DFT results

Compound  Symmetry  Theory  Remark  Wulff area ratio A_{hkl}/A_total for the dominant form [%]
Ta3NbC4  Cmmm  r²SCAN  100% if the elements aren't told apart  66